DFT results

DFT (PBEsol) run on GaTbLi₂ (Fm-3m, No. 225) finished: density = 5.78 g/cc, density of states at the Fermi level = 0.19 per eV per atom
SevenNet-l3i5 (machine-learned potential) run on ReCrBa₂O₆ (Fm-3m, No. 225) finished: lowest optical phonon frequency at Γ (imaginary shown as negative) = 114.0 cm^-1
DFT (PBEsol) run on MnSb2F12, Sn substituting for Sb in a sheet, 25% Sn (remark: doubtful) finished: valence band maximum below the vacuum level = 8.65 eV
r2SCAN+rVV10 run on WCrF₆ (R-3, No. 148) finished: largest atomic magnetic moment = 2.62 μB, magnetic polarization J = 0.71 T, lowest energy among non-FM spin configurations, referenced to FM = 15 meV per magnetic atom
VASP (PBEsol) run on WS₂–25% MoS₂ solid solution with 10^17.5 cm⁻³ Ti doping, grown at 1025 °C (anion share 1) finished: acceptor level measured from the valence-band edge = 0.238 eV, supersaturation Δμ = -0.508 eV
r2SCAN+U run on Mn₁₆O₃₁ (Amm2, No. 38) finished: shear modulus of elasticity = 109 GPa, Young's modulus of elasticity = 281 GPa
LDA (VWN) run on Ge₂InGaTe₅ (R3m, No. 160) finished: N(E) within ~0.2 eV of EF = 0.296 states/eV per atom
DFT (PBEsol) run on cubic K3Bi (Fm-3m), at 1.5 GPa finished: lowest optical phonon frequency at Γ (imaginary shown as negative) = 67.36 cm^-1